With HSE, we obtain for CsSnS3 (P-1) a theoretical E$_{gap}$ of 2.72 eV. In the lab, it shows a band gap of 2.44 eV (triclinic).
With r²SCAN, we obtain for Ga$_6$ZrSc$_2$ (P6/mmm) a theoretical E$_{gap}$ of 0.00 eV.
Calculations on MoTe2 (P21/m) (at 0.5 GPa) with LDA yield a theoretical E$_{gap}$ of 0.00 eV. In experiments on MoTe2 (1T', P21/m), the optical gap is 0.06 eV (monolayer, mechanically exfoliated, approximate, FTIR absorption).
With HSE, we obtain for PbTlCaLi (F$\bar{4}$3m) a theoretical E$_{gap}$ of 0.00 eV.
Calculations on Ga$_2$Ir$_2$Sr$_2$B (C2/m) with r²SCAN yield a theoretical E$_{gap}$ of 0.00 eV.
With HSE, we obtain for Fe$_2$Cu$_{20}$O$_{13}$ (C2) a theoretical E$_{gap}$ of 2.02 eV.
With HSE, we obtain for HfInAgS$_4$ (Imma) a theoretical E$_{gap}$ of 1.56 eV.
With r²SCAN, we obtain for RuTm$_3$ (Pnma) (remark: 4f levels left out) a theoretical E$_{gap}$ of 0.00 eV.
Calculations on ZnPt$_4$Zr$_2$Mg (R3m) (R3m order with 50% unlike pairs) with HSEsol yield a theoretical E$_{gap}$ of 0.00 eV.
With HSE, we obtain for CuK$_2$IBr$_6$ (I4/mmm) a theoretical E$_{gap}$ of 0.57 eV.
Calculations on PbO (lead(II) oxide) (Ibam) with HSE yield a theoretical E$_{gap}$ of 2.85 eV. Experiment gives PbO (tetragonal, P4/nmm) a band gap of 1.9 eV (indirect).
With HSE, we obtain for IrBaSiO$_6$ (P312) (remark: doubtful) a theoretical E$_{gap}$ of 0.96 eV.